Calculated properties

When Gd3Al4CmO12 (space group Pm) is calculated with r2SCAN, the unit cell volume (20 atoms) is 208.6 Å³. We ran optB88-vdW on Hf2ZrIn (space group No. 123) and found that its unit cell volume is 90.20 Å³, its number of formula units Z is 1 and its volume per atom is 22.55 Å³. When RaCa3Ti4O12 (space group No. 107) is calculated with r2SCAN+rVV10, the unit cell volume is 496.8 Å³ and the number of atoms in the cell is 40. When MgPt2Ge (space group No. 194) is calculated with r2SCAN, the unit cell volume is 133.1 Å³ and the number of formula units Z is 2. When Ca3Y4Se8 (space group No. 12) is calculated with r2SCAN+rVV10, the unit cell volume (30 atoms) is 774.6 Å³ and the volume per atom is 25.82 Å³. When Sr3Cr2O6 (space group I4/mmm) is calculated with r2SCAN+U, the unit cell volume (22 atoms) is 301.0 Å³. We ran r2SCAN on SrMg3SnN4 (space group No. 8) and found that its unit cell volume is 254.2 Å³ and its number of formula units Z is 2. When BaCdZnF6 (space group Cmc21) is calculated with r2SCAN, the unit cell volume (Z = 4) is 516.2 Å³ and the volume per atom is 14.34 Å³. We ran r2SCAN on NbPd (space group P4/nmm) and found that its unit cell volume (Z = 2) is 66.18 Å³. We ran PBEsol on W2RuIr4Cu (space group No. 156) and found that its unit cell volume (8 atoms) is 112.8 Å³. We ran HSE03 on In4AlSb3P2 (space group No. 8) and found that its unit cell volume is 598.2 Å³ and its number of formula units Z is 2. When MgZnO2 (space group No. 26) is calculated with MACE-MPA-0 (machine-learned potential), the unit cell volume is 97.93 Å³ and the number of formula units Z is 2. When NaInSi2As4 (space group No. 82) is calculated with r2SCAN+rVV10, the unit cell volume (16 atoms) is 387.7 Å³ and the volume per atom is 24.23 Å³. We ran MACE-MPA-0+D3(BJ) (machine-learned potential) on Ga4GeAs2Se (space group No. 121) and found that its unit cell volume (Z = 2) is 371.1 Å³. When polar orthorhombic ZrO2 is calculated with PBEsol, the unit cell volume (Z = 4) is 134.4 Å³ and the volume per atom is 11.20 Å³. We ran PBEsol on Ba4CaS5 (space group No. 166) and found that its unit cell volume (hexagonal axes, 30 atoms) is 891.9 Å³.